{"formula": "K3Pb2US6", "sg": "C2/m", "xc": "r²SCAN+rVV10", "energy above hull (E_hull) [meV/atom]": 0.0, "E_coh per atom [eV/atom]": 4.14, "density [g/cm³]": 4.88, "E_form (SOC) [eV/atom]": -1.322}
{"formula": "Fr4H3F", "sg": "Pm-3m", "xc": "r²SCAN+rVV10", "energy above hull (E_hull) [meV/atom]": 5, "density [g/cm³]": 6.11, "E_form (SOC) [eV/atom]": -0.877}
{"formula": "NaCa3SbO6", "sg": "R-3c", "xc": "r²SCAN", "energy above hull (E_hull) [meV/atom]": 0.0, "E_coh per atom [eV/atom]": 5.06, "density [g/cm³]": 4.20, "E_form (SOC) [eV/atom]": -2.607}
{"formula": "HoP3O9", "sg": "Cc", "xc": "r²SCAN", "remark": "4f levels left out", "energy above hull (E_hull) [meV/atom]": 0.0, "density [g/cm³]": 3.52}